Simulation summary

- CaTi2O5 (Pbam), interstitial H: r²SCAN with HSE06 band edges number of unpaired spins in charge state +1 0.00, number of unpaired spins in charge state 0 1, number of unpaired spins in charge state -1 0.00
- BaZnSe2O6 (No. 14): r²SCAN average energy of the polar longitudinal-optic modes 36 meV
- YbPt2 (Fd-3m): PBEsol+SOC highest phonon energy ħω_max 30 meV
- YZnSn (P63/mmc), electrons: HSE06+SOC Seebeck coefficient (1e+18 cm⁻³ doping, 900 K) -26 uV/K, Seebeck coefficient (1e+19 cm⁻³ doping, 900 K) -26 uV/K, Seebeck coefficient (1e+20 cm⁻³ doping, 900 K) -26 uV/K, Seebeck coefficient (1e+21 cm⁻³ doping, 900 K) -27 uV/K
- InScO3 (No. 148), at 300 K: r²SCAN median free path of the heat carriers 94 nm, median heat-carrier speed 3.5 km s⁻¹, median phonon scattering time for heat-carrying modes 23 ps
- Hf2NiS4 (No. 8): r²SCAN+SOC (remark: The undoped crystal's own electrons and holes change the coefficient by 10 μV/K or more up to 10¹⁸ per cm³ at 300 K, up to 10¹⁹ at 600 K and up to 10²⁰ at 900 K, and the second set's often at heavier doping and lower temperature too. Those values, of which some even have their sign reversed, hang on the gap, and on giving electrons and holes the same relaxation time. r2SCAN usually makes a gap too narrow. HSE06 gives these bands a gap of 0.88 eV) σ/τ (undoped, best-conducting axis, 300 K) 0.015 ×10¹⁸ per Ω m s, σ/τ (undoped, best-conducting axis, 600 K) 0.59 ×10¹⁸ per Ω m s, σ/τ (undoped, best-conducting axis, 900 K) 2.4 ×10¹⁸ per Ω m s, second-largest eigenvalue of the σ/τ tensor at zero doping and 300 K 0.013 ×10¹⁸ per Ω m s, second-largest eigenvalue of the σ/τ tensor at zero doping and 600 K 0.50 ×10¹⁸ per Ω m s, second-largest eigenvalue of the σ/τ tensor at zero doping and 900 K 2.1 ×10¹⁸ per Ω m s
- NbIr5Al4 (P4/mmm): r²SCAN abs. cross section per particle volume (small sphere in water, 400–700 nm) 13 μm²/μm³, abs. cross section per particle volume (small sphere in water, 700–1350 nm) 7.1 μm²/μm³
- R-3m RbNdS2 (0001) covered by Fm-3m Ni (111): r²SCAN+rVV10 (remark: this method failed a lab check: work of separation) W_sep 0.35 J m-2
- wurtzite gallium phosphide (No. 186), +0.75% biaxial strain in the (10-10) plane: optB88-vdW ΔE vs. the undeformed cell 1.126 meV per atom, average in-plane stress (tensile positive) 1.275 GPa
- TlMoOCl4 (No. 5): r²SCAN (remark: doubtful: it includes the strain energy of another functional's geometry) formation enthalpy -1.38 eV per atom
- CsHgN3O6 (R3), -1.5% biaxial strain in the (0001) plane: HSE06 (remark: doubtful: two programs disagree under PBEsol) calculated band gap E_g 2.59 eV
- KGeNbO5 (No. 2): r²SCAN total magnetic moment per atom 0.00 μ_B/atom
- BiIn2Cu (No. 160), +1.2% biaxial strain in the (0001) plane: SevenNet-0 (machine-learned potential) ΔE vs. the undeformed cell 0.648 meV per atom, average in-plane stress (tensile positive) 0.351 GPa
- ordered CuGa0.5Al0.5O2 (No. 164), (11-20) slab, top layer Cu2GaAlO4, then Cu2GaAlO4: r²SCAN displacement of surface copper atoms away from the middle of the slab -0.06 Å, displacement of surface gallium atoms away from the middle of the slab -0.06 Å, displacement of surface aluminum atoms away from the middle of the slab -0.34 Å
- TiAg2RbCl8 (No. 2): r²SCAN+rVV10 formation enthalpy -1.42 eV per atom
- Hg2CuF8 (No. 12): r²SCAN volume per atom 12.9 Å^3/atom